Computed values

formula; space group; method; main component V_zz of the EFG tensor at Mn [×10²¹ V/m²]; asymmetry parameter η of the Mn EFG tensor; unsigned quadrupole coupling constant (QCC) of Mn [MHz]; highest NQR transition frequency for Mn [MHz]; main component V_zz of the EFG tensor at Rh [×10²¹ V/m²]; asymmetry parameter η of the Rh EFG tensor
MnRhCu2; P4/mmm; DFT (r2SCAN); 2.58; 0.00; 20.6; 6.17; -5.62; 0.00